First-principles data

At the r2SCAN+rVV10 level, cubic lanthanum aluminate (110)/cubic gallium phosphide (110) shows a work of separation of 1.62 J/m², a shortest distance across of 1.96 Å and an interface dipole of -1.86 eV. According to r2SCAN+rVV10, tetragonal tin monoxide (001)/trigonal strontium metaantimonate (10-12) has a work of separation of 0.627 J/m², a shortest distance across of 1.98 Å and an interface dipole of -0.621 eV. According to r2SCAN+rVV10, P213 ZrOS(110) on I-42d CuInSe2(110) has a work of separation of 1.10 J/m², a shortest distance across of 2.26 Å and an interface dipole of -0.216 eV. At the r2SCAN+rVV10 level, R3c BiAlO3(11-20) on Fm-3m K2Pt(110) shows a work of separation of 1.30 J/m², a shortest distance across of 2.47 Å and an interface dipole of 1.48 eV. At the r2SCAN+rVV10 level, P-3m1 TiS2(0001) on P-4m2 AlGaAs2(001) [zincblende (100)] shows a work of separation of 0.393 J/m², a shortest distance across of 2.41 Å and an interface dipole of 0.836 eV. According to r2SCAN+rVV10, cubic SiGe(110)/cubic ceria(110) has a work of separation of 2.21 J/m², a shortest distance across of 1.66 Å and an interface dipole of 1.74 eV. According to r2SCAN+rVV10, cubic YPd3(110)/cubic zinc aluminate (110) (remark: this method failed a lab check: work of separation) has a work of separation of 2.02 J/m². At the r2SCAN+rVV10 level, hexagonal LiPd(0001)/trigonal gallium phosphate (0001), lattice match 2 (remark: this method failed a lab check: work of separation) shows a work of separation of 4.27 J/m².